| compound | symmetry | theory | result |
|---|---|---|---|
| CoMg14Ca | Pm, No. 6 | r2SCAN meta-GGA | unit-cell volume (Z = 1) 362.4 Å³ |
| tetragonal Ni2BaAs2 | - | PET-OMat-S (machine-learned potential) | unit-cell volume 203.2 Å³; number of formula units Z 2 |
| WTi2Mg | P4/mmm, No. 123 | DFT (PBEsol) | unit-cell volume 69.38 Å³; number of atoms in the cell 4 |
| Fe3C | R-3c, No. 167 | r2SCAN meta-GGA | unit-cell volume (hexagonal axes, 24 atoms) 245.1 Å³ |
| Ni5Cu2Sn | I4/mmm | DFT (PBEsol) | unit-cell volume 185.7 Å³; number of formula units Z 2; volume per atom 11.61 Å³ |
| spinel Cr2CdS4 | Fd-3m, No. 227 | DFT (PBEsol) | unit-cell volume 1048 Å³; number of atoms in the cell 56 |
| RhNi3Ag2 | Amm2 | PET-OMat-S (machine-learned potential) | unit-cell volume 164.1 Å³; number of atoms in the cell 12 |
| vacancy-ordered double perovskite Rb2SnBr6 | Fm-3m | RPBE | unit-cell volume (Z = 4) 1528 Å³ |
| AlTeI | Pmmn, No. 59 | rev-vdW-DF2 | unit-cell volume (6 atoms) 213.1 Å³ |
| In3AsS2Se4 | Cm | DFT-LDA | unit-cell volume (20 atoms) 455.8 Å³; volume per atom 22.79 Å³ |
| GaScS3 | R3c, No. 161 | DFT (PBE) | unit-cell volume (hexagonal axes) 611.8 Å³; number of formula units Z 6 |
| Al5Cd2LiTe10 | P1, No. 1 | r²SCAN+rVV10 | unit-cell volume 1142 Å³; number of formula units Z 2; volume per atom 31.73 Å³ |